First-principles data

Crystal  Space group  Method  Result
orthorhombic YbO(OH)  Pnma  r2SCAN  electron DOS effective mass 13 m₀; effective density of states for electrons at T = 300 K 1.2e+21 cm^-3; energy difference from the first conduction band to the next with the same spin 0.00 eV; energy of the opposite-spin conduction band minimum above the CBM 3.52 eV; mh* 3.7 m₀; mdh* 4.0 m₀
monoclinic TlAuCl3  C2/m  r²SCAN+rVV10  electron DOS effective mass 4.1 m₀; effective density of states for electrons at T = 300 K 2.1e+20 cm^-3; energy of the next conduction band above the lowest one 2.61 eV; mh* 1.2 m₀; mdh* 1.5 m₀; valence-band effective DOS at 300 K 4.8e+19 cm^-3
orthorhombic CsOH  Pnma  r2SCAN  electron DOS effective mass 0.85 m₀; effective density of states for electrons at T = 300 K 2e+19 cm^-3; energy of the next conduction band above the lowest one 0.02 eV; mh* 4.1 m₀; mdh* 13 m₀; valence-band effective DOS at 300 K 1.2e+21 cm^-3
rhombohedral Pb2NiPdO6  R3  r²SCAN+U  electron DOS effective mass 4.3 m₀; effective density of states for electrons at T = 300 K 2.2e+20 cm^-3; energy difference from the first conduction band to the next with the same spin 0.08 eV; mh* 2.7 m₀; mdh* 9.2 m₀; valence-band effective DOS at 300 K 7e+20 cm^-3